Computed values

trigonal V$_5$Rb$_3$O$_{14}$ (P31m), at 300 K
functional: r²SCAN
median group speed of heat-carrying modes in the direction of poorest heat conduction: 1.9 km/s

orthorhombic WBa$_2$O$_5$ (Pnma), at 300 K
functional: r²SCAN
median heat-carrier speed in the most thermally conductive direction: 1.7 km/s
median heat-carrier lifetime in the most thermally conductive direction: 2.2 ps

monoclinic PtMn$_2$S$_6$ (C2/m), at 300 K
functional: r2SCAN+rVV10
median heat-carrier speed in the most thermally conductive direction: 2.5 km/s
median heat-carrier lifetime in the most thermally conductive direction: 39 ps

tetragonal ZnBiO$_2$F (P4mm), at 300 K
functional: r2SCAN+rVV10
median heat-carrier speed in the most thermally conductive direction: 1.9 km/s
median heat-carrier lifetime in the most thermally conductive direction: 6.3 ps

AuAl₅Te₈ (P-42m, #111), evaluated at temperature T = 600 K
functional: r2SCAN+rVV10
median group speed of heat-carrying modes in the direction of poorest heat conduction: 1.0 km/s
median heat-carrier lifetime in the least thermally conductive direction: 16 ps

monoclinic Be$_2$RbF$_5$ (C2), at 300 K
functional: r²SCAN
median group speed of heat-carrying modes in the direction of poorest heat conduction: 1.4 km/s

monoclinic zirconium tungstate (C2/m), at 300 K
functional: r2SCAN+rVV10
median heat-carrier speed in the most thermally conductive direction: 1.9 km/s
median heat-carrier lifetime in the most thermally conductive direction: 4.8 ps

monoclinic Sn$_3$Mg$_2$O$_8$ (C2/m), at 300 K
functional: r²SCAN
median heat-carrier speed in the most thermally conductive direction: 3.1 km/s
median heat-carrier lifetime in the most thermally conductive direction: 18 ps